Simulation summary

Crystal	Space group	System	Theory	net magnetic moment μ [μB per atom]
Cr2Te2BrI	Pmm2, no. 25	isolated sheet, 1L	HSE06+D3(BJ)	1.0
4H-MnSrO3	P63/mmc, no. 194	-	r2SCAN+U	0.0
PuLiKCl5	C2/c, no. 15	-	r2SCAN+rVV10	0.6
Zn2AgCa6	Immm, no. 71	-	r²SCAN	0.0